Computed values

r2SCAN+rVV10 predicts that the LaInO3(100) (orthorhombic perovskite structure)–Pb(001) interface has a spacing of 2.34 Å. r2SCAN+rVV10 gives the Ga2O3(01−12) (corundum structure)–Pt(001) interface a spacing of 1.93 Å. r2SCAN+rVV10 gives the SrMoO4(112) (scheelite structure)–Co(0001) interface a spacing of 1.39 Å.